- EuAgBi (P63/mmc), 151Eu Mössbauer spectrum: r2SCAN+rVV10 Eu isomer shift δ (vs. EuF3) -11.4 mm/s, Eu Mössbauer quadrupole coupling constant e²qQ 1.37 mm/s, electric field gradient Vzz at Eu 1.09 ×10²¹ V/m², Eu-site field-gradient asymmetry parameter 0.00
- EuKGeS4 (P21, #4), 151Eu Mössbauer spectrum: r2SCAN+rVV10 Eu isomer shift δ (vs. EuF3) -3.2 mm/s